[r²SCAN] KLiZn(N3)4 [I222]: magnetic moment per formula unit = 0.00 μB
[LDA+SOC] Cs2NaMnH6 [P-3m1] (remark: another spin order may be lower): magnetic moment per formula unit = 2.0 μB
[r²SCAN] La6Ir3O [Cmc21]: magnetic moment per formula unit = 0.00 μB
[HSE12s] IrCoGa2 [P4/mmm] (remark: other calculations of this phase find no net moment): magnetic moment per formula unit = 1.22 μB
[r²SCAN] Hf2TiNbC4 [P2/m]: magnetic moment per formula unit = 0.00 μB
[r2SCAN+rVV10] Ag3InCl6 [P-31c]: magnetic moment per formula unit = 0.00 μB
[SOGGA] Ta3Co7FeAl [P3m1] (remark: another spin order may be lower): magnetic moment per formula unit = 2.70 μB
[r2SCAN+rVV10] delafossite copper indium oxide [R-3m]: magnetic moment per formula unit = 0.00 μB
[r2SCAN+rVV10] Pr4Te3Se [Pm-3m] (remark: 4f moments left out): magnetic moment per formula unit = 0.00 μB
[r2SCAN+rVV10] Pb3Mg4TiO12 [R3]: magnetic moment per formula unit = 0.00 μB
[r²SCAN] CoRh2Al3 [P4/mmm]: magnetic moment per formula unit = 0.5 μB
[r²SCAN] VMoSi4 [P4/mmm]: magnetic moment per formula unit = 0.00 μB
[rev-vdW-DF2] CuGaCl4 [P-42c]: magnetic moment per formula unit = 0.00 μB
[HSEsol] BaHfP2 [I-42d]: magnetic moment per formula unit = 0.00 μB
[HSE] CaNiSi2O6 clinopyroxene (remark: other calculations of this phase find no net moment): magnetic moment per formula unit = 2.0 μB
[GGA-PBEsol] CoAg2AuIn2 [P3m1] (remark: another spin order may be lower): magnetic moment per formula unit = 0.98 μB
[r²SCAN] SrTaSO7 [Aea2]: magnetic moment per formula unit = 0.00 μB
[r2SCAN+rVV10] Na2ZnI4 [Pnma]: magnetic moment per formula unit = 0.00 μB
[r²SCAN] CaPbO3 [Pnma]: magnetic moment per formula unit = 0.00 μB
[r²SCAN] LiTiTe2 [P-3m1] (remark: the magnetic order is undecided): magnetic moment per formula unit = 1.0 μB
[r2SCAN+rVV10] ZrRuTe [F-43m]: magnetic moment per formula unit = 0.00 μB
[r²SCAN] Cr3MnO8 [Cm] (remark: another spin order may be lower): magnetic moment per formula unit = 9.0 μB
[r²SCAN] LaVMn2 [P4/nmm]: magnetic moment per formula unit = 0.00 μB
[r²SCAN] Mg2NiO3 [P-3m1]: magnetic moment per formula unit = 2.00 μB
[r²SCAN] Ba3RuCrO7 [I4mm]: magnetic moment per formula unit = 0.00 μB
[r²SCAN] CeNi2Al5 [Immm]: magnetic moment per formula unit = 0.00 μB
[r2SCAN+rVV10] cubic antiperovskite Ca3PN: magnetic moment per formula unit = 0.00 μB
[r2SCAN+D3] Ar3Hg [P63/mmc]: magnetic moment per formula unit = 0.00 μB
[r²SCAN] Mo3SI4 [C2/m]: magnetic moment per formula unit = 0.00 μB
[r²SCAN] Sc2NiAl4Si2 [I4/mmm]: magnetic moment per formula unit = 0.00 μB
[GGA-PBEsol] KErO2 [R-3m] (remark: other calculations of this phase find no net moment): magnetic moment per formula unit = 3.0 μB
[r2SCAN+rVV10] CuIn5Se8 [P-42m]: magnetic moment per formula unit = 0.00 μB